DFT results

Crystal, Symmetry, Method, Convex hull distance ΔE_hull [meV/atom], Cohesive energy [eV atom⁻¹], DOS at the Fermi level [per eV per atom], Unenhanced Sommerfeld coefficient γ [mJ/(mol K²)], Density [g cm⁻³]
Ba2Cu3, R-3m, r²SCAN, 116, 3.07, 0.52, 6.15, 5.38